Within r2SCAN, Pb2ZnSSe2 (Imm2, no. 44) is found to have a unit-cell volume of 298.7 Å³ and a number of formula units Z of 2.